Calculated properties

[WC] NbTaW2 in Pmmm, No. 47: unit cell volume (4 atoms) = 66.21 Å³
[r2SCAN] CdF6Hf in R-3, No. 148: unit cell volume (hexagonal axes, Z = 3) = 404.2 Å³
[PET-OMAD-S (machine-learned potential)] NTa in P6_3/mmc, No. 194: unit cell volume = 41.73 Å³, number of formula units Z = 2, volume per atom = 10.43 Å³
[PBEsol] TiTa2NbO8 in Imm2: cell volume (24 atoms) = 273.1 Å³
[r2SCAN] BaSr2TeO6 in I-4: unit-cell volume (20 atoms) = 308.2 Å³
[PBEsol] Mg2OTe3Zn2 in Cm, No. 8: volume of the conventional unit cell = 385.6 Å³, number of formula units Z = 2
[rev-vdW-DF2] PbSSc2 in R3m, No. 160: unit-cell volume (hexagonal axes) = 253.4 Å³, number of formula units Z = 3
[PET-OMAD-S (machine-learned potential)] Ga2SeY2 in C2/m, No. 12: cell volume = 214.7 Å³, number of atoms in the cell = 10
[PBE] Cl6K2Mo in Fm-3m, No. 225: volume of the conventional unit cell (Z = 4) = 1014 Å³, volume per atom = 28.18 Å³
[r2SCAN] Heusler Fe2GaTi: unit cell volume = 211.8 Å³, number of formula units Z = 4
[PBEsol] K2O in Pnma: conventional cell volume (Z = 4) = 236.0 Å³
[r2SCAN] GaO3Si in P1, No. 1: conventional cell volume (Z = 2) = 149.5 Å³
[r2SCAN] cubic quadruple perovskite Mn7O12Sr: volume of the conventional unit cell = 404.4 Å³, number of formula units Z = 2
[LDA] LiN2P in I-42d, No. 122: volume of the unit cell = 145.0 Å³, number of atoms in the cell = 16
[HSE06] cubic double perovskite Ba2MgO6W: volume of the conventional unit cell (40 atoms) = 531.6 Å³, volume per atom = 13.29 Å³
[rSCAN] LaAl3 in Pm-3m: cell volume V = 87.89 Å³, number of formula units Z = 1